## Ag3Cd2RuO6 (C2/m)
HSE results
calculated smallest direct gap: 1.69 eV

## junction between AlAs₀.₉₃₇₅P₀.₀₆₂₅ and Ge on a (110) Ge substrate
HSE06 + SOC results
valence band discontinuity ΔE_v (positive if higher in AlAs₀.₉₃₇₅P₀.₀₆₂₅): -1.293 eV
calculated energy gap of AlAs₀.₉₃₇₅P₀.₀₆₂₅: 1.984 eV
calculated energy gap of Ge: 0.716 eV

## Li₂(BH₄)(NH₂) (R3̄)
r²SCAN results
percent change in lattice parameter a per 1% change in volume: 0.16
percentage change in lattice constant c for a volume change of 1%: 0.67

## Fm-3m Pt(110) on Pm-3m Rb3AuO(110)
r²SCAN+rVV10 results
shortest interatomic distance across the interface: 1.91 angstrom
dipole potential step across the interface: 4.24 eV

## Y₃Co₄Ga₂ (C2/m)
r²SCAN results
elastic tensor component C44: 56.8 GPa
elastic tensor component C55: 20.2 GPa
elastic tensor component C66: 28.6 GPa
elastic tensor component C15: -17.8 GPa
elastic tensor component C25: 10.6 GPa
elastic tensor component C35: 17.4 GPa

## TlCdVO₄ (P2₁/m)
r²SCAN+rVV10 shifted to the HSE06 gap results
direct absorption onset at α = 1 μm⁻¹: 4.31 eV
calculated blueshift of the absorption onset from the bandgap: 0.33 eV
direct absorption onset at α = 10 μm⁻¹: 4.48 eV
α at 589 nm (direct transitions only): 0.00 per μm
ideal solar cell efficiency η (thickness L = 0.5 μm, direct absorption): 0.0 %

## monoclinic wolframite ScNbO₄, conduction electrons
r²SCAN + SOC results
maximum PF/τ at room temperature: 19 ×10¹⁰ W/(m K² s)
maximum PF/τ at 600 K: 36 ×10¹⁰ W/(m K² s)
maximum PF/τ at 900 K: 38 ×10¹⁰ W/(m K² s)

## TaPd₂Pt (I4̄m2)
r²SCAN results
V_zz(Ta): -6.97 ×10²¹ V/m²
Ta-site field-gradient asymmetry parameter: 0.00
absolute value of eQV_zz/h at the tantalum nucleus: 534 MHz
highest ν_NQR(Ta): 115 MHz

## ordered Cs₀.₂₅Na₀.₇₅GaSb₄ (P2₁/m)
HSE results
calculated bandgap energy: 0.7 eV

## Hf₂TiNi₂Pd₂As₄ (Pm)
r²SCAN results
number of 4d electrons per palladium atom in filled states: 9.1
mean energy of the filled palladium 4d states measured from the Fermi level: -4.14 eV
number of 4s electrons per arsenic atom in filled states: 1.6
mean energy of the filled arsenic 4s states measured from the Fermi level: -12.19 eV
number of 4p electrons per arsenic atom in filled states: 3.8
mean energy of the filled arsenic 4p states measured from the Fermi level: -4.35 eV

## Ni₃Be₂Si (P3̄m1)
r²SCAN results
bulk modulus B_0: 208 GPa

## NbSe₃ (P2₁/m)
BEEF-vdW results
cell length a: 10.519 angstrom
b: 3.520 angstrom
c-axis length: 16.044 angstrom
unit-cell angle β: 109.40 degrees